compound, symmetry, case, method, result
GaGeSe3, No. 162, 300 K, r2SCAN+rVV10, median group velocity vg of the heat carriers in the direction of maximum thermal conductivity 2.2 km/s; median relaxation time τ of the heat carriers in the direction of maximum thermal conductivity 7.6 ps
Sr2YMnS5, Cmc21, at 600 K, r2SCAN meta-GGA, median group velocity vg of the heat carriers in the direction of maximum thermal conductivity 1.9 km/s; median relaxation time τ of the heat carriers in the direction of maximum thermal conductivity 1.7 ps
V2O3F, No. 74, 300 K, r2SCAN+U, median group velocity vg of the heat carriers in the direction of maximum thermal conductivity 3.7 km/s; median relaxation time τ of the heat carriers in the direction of maximum thermal conductivity 6.9 ps
YbI2 (ytterbium iodide), No. 164, 300 K, r2SCAN+rVV10, median group velocity vg of the heat carriers in the direction of maximum thermal conductivity 1.0 km/s; median relaxation time τ of the heat carriers in the direction of maximum thermal conductivity 17 ps
BaAu2GeS4, C2221, at 300 K, r2SCAN meta-GGA, median group velocity vg of the heat carriers in the direction of maximum thermal conductivity 1.1 km/s; median relaxation time τ of the heat carriers in the direction of maximum thermal conductivity 9.9 ps
MgCrF4 (magnesium chromium fluoride), No. 15, 300 K, r2SCAN+U, "median phonon group velocity (heat-carrying modes, minimum-κ direction) 1.6 km/s; median τph (heat carriers, lowest-κ direction) 4.6 ps"
MnGaSe3 (manganese gallium selenide), No. 62, 300 K, r2SCAN meta-GGA, median group velocity vg of the heat carriers in the direction of maximum thermal conductivity 1.6 km/s; median relaxation time τ of the heat carriers in the direction of maximum thermal conductivity 7.9 ps
Ba4GeI4, No. 12, 300 K, r2SCAN+rVV10, "median phonon group velocity (heat-carrying modes, minimum-κ direction) 0.98 km/s; median τph (heat carriers, lowest-κ direction) 17 ps"